Simulation summary

## Tb2InGe2 (310) in P4/mbm
r2SCAN meta-GGA results
vacuum work function: 3.5 eV

## LaCoRhAs2 in P4/nmm
r2SCAN meta-GGA results
Rh 4d-band center vs. EF (occupied states): -2.77 eV
number of 4s electrons per arsenic atom in filled states: 1.5
As 4s-band center vs. EF (occupied states): -11.73 eV
number of 4p electrons per arsenic atom in filled states: 3.5
As 4p-band center vs. EF (occupied states): -4.14 eV

## TaRu3 (110) in Pm-3m, outermost layer a half layer of Ru, subsurface TaRu
r2SCAN meta-GGA results
isotropic surface stress f (tensile positive): 1.9 N/m

## NaLiCO3 in P1
HSE06 hybrid DFT results
calculated VBM–CBM gap: 6.7 eV

## Ba2YInS5 in Cmc21, n-type carriers
HSE06 + spin-orbit coupling results
max. power factor/τ (Seebeck magnitude ≥ 100 μV/K, T = 300 K): 2.6 ×10¹⁰ W/(m K² s)
max. power factor/τ (Seebeck magnitude ≥ 100 μV/K, T = 600 K): 10 ×10¹⁰ W/(m K² s)

## CrAs2Se6 in R3, +0.8% biaxial strain in the (0001) plane
PBEsol+DMFT results
maximum long-time d-shell magnetic moment in the paramagnetic phase: 2.860 μ_B
highest instantaneous on-site magnetic moment of the d electrons: 3.172 μ_B

## Fm-3m Pt(100) on Cmcm Sr3Sn2O7(100)
r2SCAN+rVV10 results
remark: this method failed a lab check: work of separation
work of separation W_sep: 1.30 J/m²

## Ag2GaBO4 in I-4, H_{i} defect, reservoirs: phases into which the host would decompose
r2SCAN with HSE06 band edges results
midgap formation energy: 1.00 eV

## sodium ditungstate (Na2W2O7) in Cmce
HSE06+D3 results
remark: D3 may have made this false
calculated VBM–CBM gap: 5.6 eV

## half-Heusler TmPtSb, Sn_{Sb} defect, at the chemical potential limit most favorable to the defect
r2SCAN with HSE06 band edges results
remark: Its formation energy is below zero at every Fermi level, so either the crystal takes up this defect in bulk, or a competing phase that would limit it isn't listed
midgap formation energy: -0.47 eV

## Fe2P5O15 in Pc
r2SCAN+U results
ΔEf: -2.3 eV atom⁻¹

## phase II cesium nitrate
r2SCAN meta-GGA results
first-neighbor distance r(N–O): 1.24 Å
first-neighbor distance r(Cs–O): 3.13 Å